Computed values

| Compound | Symmetry | Functional | Powder d [pm/V] | Largest d with pump and harmonic polarised alike [pm/V] | Miller ratio [pm/V] |
|---|---|---|---|---|---|
| orthorhombic LaAs3O9 | #20 | DFT (r2SCAN) | 0.55 | 0.75 | 0.068 |
| LaTiSbO6 | P312 | DFT (r2SCAN) | 1.00 | 1.44 | 0.029 |
| hexagonal Sr7H12Br2 | #174 | DFT (r2SCAN) | 0.47 | 0.69 | 0.022 |
| monoclinic AgAlSeS | #9 | DFT (r2SCAN) | 6.04 | 10.9 | 0.059 |